DFT results

At the DFT (PBEsol) level, hexagonal WO3 (P6/mmm, hexagonal) shows a volume of the unit cell (Z = 3) of 179.7 Å³.
According to r2SCAN meta-GGA, NbNi5Ga4 (P-3m1) has a volume of the unit cell of 250.4 Å³ and a number of atoms in the cell of 20.
According to DFT (PBE), Sc2O3 (R-3c, rhombohedral) has a volume of the unit cell (hexagonal axes) of 358.8 Å³ and a number of formula units Z of 6.
At the r²SCAN+rVV10 level, N2SeS2O2 (C2/c, monoclinic) shows a volume of the unit cell of 486.6 Å³, a number of formula units Z of 4 and a volume per atom of 17.38 Å³.
According to HSE06 hybrid DFT, Cr4PtGaS8 (F-43m, cubic) has a volume of the unit cell of 998.9 Å³ and a number of atoms in the cell of 56.
According to r2SCAN meta-GGA, ScMg2Rh2 (Cmmm, orthorhombic) has a volume of the unit cell (Z = 2) of 179.4 Å³.
According to r²SCAN0, Nd10OSe14 (I4_1/acd, tetragonal) has a volume of the unit cell of 5110 Å³ and a number of formula units Z of 8.
According to r2SCAN meta-GGA, MnNiSn (Cmcm) has a volume of the unit cell (Z = 4) of 184.2 Å³.